At the G0W0 from r2SCAN level, IPo₅Te₄ (I4/mmm) (start: r²SCAN) shows a hot-electron lifetime at 2 eV (G0W0) of 5.0 fs, a hot-electron inelastic mean free path at 2 eV calculated with G0W0 of 3.5 nm, a τh at 2 eV (G₀W₀) of 5.9 fs, a hole IMFP at 2 eV (G0W0) of 3.3 nm and a hot-electron inelastic mean free path at 5 eV calculated with G0W0 of 4.3 nm.